Simulation summary

Calculations on NbMo2S6 in Cm with optB88-vdW yield a volume of the conventional unit cell (18 atoms) of 335.3 Å³ and a volume per atom of 18.63 Å³.
Calculations on monoclinic Hf₃Nb₃C₂N₄ in C2/m with PET-OMat-S (machine-learned potential) yield a volume of the conventional unit cell (Z = 2) of 277.3 Å³ and a volume per atom of 11.55 Å³.